| Formula | Symmetry | System | Theory | Result |
|---|---|---|---|---|
| Gd3Si5 on 6H-SiC(000-1) | - | - | r²SCAN | interface energy per unit area 1.94 J m-2 |
| Hf3Zn3Al | Imm2 | - | r²SCAN | bare conduction-electron plasma energy E_p 3.85 eV; minimum unscreened plasma energy over polarizations 2.19 eV; energy of the lowest-lying plasmon 16.33 eV; fraction of incident sunlight absorbed by an opaque specimen 46 %; fraction of daylight transmitted by a 10-nm-thick film 31 %; spectral extent of optical hyperbolicity 0.00 eV |
| hexagonal Y3CrAl3Sn2 | P-62m, No. 189 | - | r²SCAN | average QTAIM atomic volume of Y 16.9 Å3; average QTAIM atomic volume of Cr 21.0 Å3; average QTAIM atomic volume of Al 19.0 Å3; average QTAIM atomic volume of Sn 35.8 Å3 |
| CuFeO3 | R-3 | (10-11) surface, ending in O over Cu, O and Fe, from the bulk band edges | r2SCAN+U | valence band maximum below the vacuum level 6.53 eV |